Computed values

Within r²SCAN with spin–orbit coupling, Tl2Ag3(PO4)3 [C2/c] is found to have a valence-band spin splitting of 0.00 meV, a valence-band spin-splitting strength αv of 0.00 eV Å, a SOC-induced conduction-band spin splitting of 0.00 meV and a conduction-band spin-splitting coefficient α of 0.00 eV Å. C42H18F8O4 [P-1] was studied in r²SCAN with spin–orbit coupling, where its valence-band spin splitting equals 0.00 meV, its valence-band spin-splitting strength αv equals 0.00 eV Å, its SOC-induced conduction-band spin splitting equals 0.00 meV and its conduction-band spin-splitting coefficient α equals 0.00 eV Å. Within r²SCAN with spin–orbit coupling, Li6Pt2O7 [P-1] is found to have a valence-band spin splitting of 0.00 meV, a valence-band spin-splitting strength αv of 0.00 eV Å, a SOC-induced conduction-band spin splitting of 0.00 meV and a conduction-band spin-splitting coefficient α of 0.00 eV Å. Within r²SCAN with spin–orbit coupling, In2WO6 [P2_12_12_1] is found to have a valence-band spin splitting of 0.00 meV, a SOC-induced conduction-band spin splitting of 0.00 meV and a conduction-band spin-splitting coefficient α of 0.08 eV Å. Na2MoF8 [P1] was studied in r²SCAN with spin–orbit coupling, where its valence-band spin splitting equals 0.00 meV and its SOC-induced conduction-band spin splitting equals 0.00 meV. Within r²SCAN with spin–orbit coupling, Rb2Ag2ZrS4 [C222] is found to have a valence-band spin splitting of 11 meV and a SOC-induced conduction-band spin splitting of 0.00 meV.